[r2SCAN+rVV10] CsCu2PtCl8 [R-3]: sizes of spin moments (with spin-orbit coupling, Cu) = 0.34 μB, net spin moment (with spin-orbit coupling) = 1.00 μB per formula unit
[DFT (r2SCAN)] Y2CuAuAl6 [P4mm]: resistivity times mean free path along worst axis = 30.4 ×10⁻¹⁶ Ω m²
[r2SCAN+U ΔSCF, scaled to measurement] BaGe4O9 [P321]: estimated energy of Ce³⁺'s lowest 4f-5d absorption = 3.99 eV
[LDA (VWN)] NbPt4 [I4/m]: density of states within about 0.2 eV of the Fermi level = 1.047 states/eV per atom
[MACE-MPA-0 (machine-learned potential)] Ag3PS4 [Pmn2_1]: lowest optical phonon at the zone centre (negative if imaginary) = 22.45 cm⁻¹
[DFT (PBEsol)] Ga2Al3N5 [Imm2]: lowest optical phonon at the zone centre (negative if imaginary) = 132.4 cm⁻¹, mean lattice thermal conductivity at 300 K = 94.55 W/(m K), mean lattice thermal conductivity at 300 K with a single isotope of each element = 99.14 W/(m K), mean electronic relative permittivity = 5.082, long-wavelength refractive index (mean over directions) = 2.254
[r2SCAN+D3(BJ)] VSeS [Pm], no spin (remark: doubtful: it includes the strain energy of another functional's geometry): energy relative to the ferromagnetic start = 94.97 meV per V atom
[DFT (PBEsol)] Mg2Zn3Se4Te [Imm2], at 8 GPa: volume = 22.3 Å³/atom
[r2SCAN+rVV10 shifted to the HSE06 gap] SnS2 [R-3m]: calculated onset above band gap = 0.39 eV, onset of direct absorption at 10 per μm = 3.38 eV, direct absorption at 589 nm = 0.00 per μm, efficiency of an ideal solar cell 0.5 μm thick by direct absorption = 9.4 %
[r2SCAN+rVV10] Mo(110)/Sr-terminated SrZrO3(101): spacing = 2.42 Å
[DFT (r2SCAN)] Li2MgBr4 [Cmmm], (0 1 0) facet, terminated by a half-occupied layer of MgBr2 over Br, from the bulk band edges: surface ionization energy = 7.28 eV
[DFT (r2SCAN)] Pd8InBi2 [Immm]: interband ε2 (0.5 eV) = 99, interband ε2 (0.75 eV) = 49, interband ε2 (1 eV) = 36, interband ε2 (1.25 eV) = 33, interband ε2 (1.5 eV) = 26, interband ε2 (2 eV) = 18
[DFT (r2SCAN)] Ba13Au2 [P-1]: electrons per atom (filled shells, Ba 5p) = 6.0, band centre from the valence band top (filled shells, Ba 5p) = -14.79 eV, electrons per atom (filled shells, Au 5d) = 9.8, band centre from the valence band top (filled shells, Au 5d) = -4.90 eV
[HSE06+BSE] h-BN [P6_3/mmc], +1% uniaxial strain along [11-20], other dimensions held: binding energy of the lowest direct exciton = 0.793 eV, energy of the lowest bright exciton = 5.163 eV, refractive index at 589 nm with excitons = 2.192; vs observed: unstrained BN (3-coordinated, P63/mmc): refractive index 1.952 (at 589 nm, mean over crystal directions); unstrained BN (hBN, P63/mmc): exciton binding energy 149 meV (single crystal, optical absorption and cathodoluminescence)
[r2SCAN+rVV10] Tl2AgPaS4 [P2/m]: electron density of states mass = 2.6 m_e, effective density of conduction states at 300 K = 1.1e+20 per cm³, distance to the next conduction band = 0.09 eV, hole mass = 0.53 m_e, hole density of states mass = 0.86 m_e, effective density of valence states at 300 K = 2e+19 per cm³
[DFT (r2SCAN)] Sc6MgIn5 [Immm]: reflectance (450 nm) = 51 %, reflectance (550 nm) = 55 %, reflectance (633 nm) = 57 %, reflectance (650 nm) = 58 %
[r2SCAN+rVV10] orthorhombic ScAlN2(010) [wurtzite (10-10)] with a tetragonal ZrO2(001) overlayer: work of separation = 2.07 J/m², shortest distance across = 2.05 Å, interface dipole = 2.00 eV
[r2SCAN+rVV10 shifted to the HSE06 gap] C9H9Cl2N3O3S [P-1]: refractive index at long wavelengths = 1.74, electronic permittivity = 3.03, refractive index at 589 nm = 1.78, birefringence at long wavelengths = 0.331, birefringence at 589 nm = 0.366, Abbe number = 29
[DFT (PBEsol)] Sr2ZnPAs [P2_1/m], (1 0 0) facet, 21.1 Å film: surface electron affinity = 2.63 eV
[DFT (r2SCAN)] Pd4Pt3Ga [C2/m]: states at the Fermi level = 1.14 per eV per atom
[DFT (PBEsol)] FeCo2Zn [Fm-3m]: shear modulus = 81 GPa, Young's modulus = 214 GPa
[DFT (LDA)] LaYAgZn [F-43m]: density of states within about 0.2 eV of the Fermi level = 1.087 states/eV per atom, mean Fermi velocity = 2.981 10⁵ m/s
[r2SCAN+rVV10] amorphous SiO2–Al2O3–MgO (59 mol% SiO2, 20.5 mol% Al2O3, 20.5 mol% MgO) (remark: a learned potential made the glass): Cahill-Pohl minimum thermal conductivity at 300 K = 1.2 W/(m K), Cahill-Pohl minimum thermal conductivity at high temperature = 1.5 W/(m K), longitudinal speed of sound = 6.70 km/s, transverse speed of sound = 3.80 km/s
[DFT (r2SCAN)] K3Tl2AcO6 [C2/m]: hole mass (along b) = 2.3 m_e, hole mass (at 5° from c) = 3.4 m_e, hole mass (at 5° from the normal to the bc plane) = 16 m_e